Simulation summary

Crystal, Space group, Theory, Result
CdHfNbC, P2/m, PBEsol, unit cell volume 129.1 Å³; number of formula units Z 2
CsPbF3, P63/mmc, HSE06, unit cell volume 261.3 Å³; number of formula units Z 2
Cu2NiSr, R3m, AM05, unit cell volume (hexagonal axes) 225.2 Å³; number of formula units Z 3
CoC2N2S2, C2/m, LDA, unit cell volume 193.2 Å³; number of formula units Z 2; volume per atom 13.80 Å³